Simulation summary

We ran an estimate of the branch point (r2SCAN) on Zn5Se4S (space group R3m, rhombohedral) and found that its E_CNL − EV is 1.23 eV.